According to DFT-r2SCAN, Ru4FeMnTi2 (P4/mmm) has a ΔE_f of -0.4 eV per atom.